Computed values

* 2H-aluminium nitride, Mn interstitial: DD-RSH-CAM d_FC (hole capture, initial charge state +1) 0.71 eV, average phonon energy ⟨ħω⟩ for hole trapping at a defect of charge +1 95 meV, S (Huang–Rhys, lower bound) for h⁺ capture at q = +1 7.5
* stannite Cu2ZnGeS4 (I-42m), Ge vacancy: r2SCAN with HSE06 band edges d_FC (hole capture, initial charge state -2) 0.09 eV, full width at half maximum of the emission band at room temperature for hole capture at charge -2 0.16 eV
* As₂TeSe₂ (C2/m), Ge-for-As substitution, site 4i at 0.3 0 0.86: r2SCAN+rVV10 with HSE06 band edges (remark: The perfect crystal gains by a distortion that a defect or a carrier set off in another calculation, so it is probably unstable at 0 K, and these numbers are for the undistorted form) lattice relaxation energy for electron capture by the 0 charge state 0.21 eV, average vibrational quantum for electron capture by a centre of charge 0 19 meV, lower bound to the Huang-Rhys S factor for electron capture at a centre in charge state 0 11.4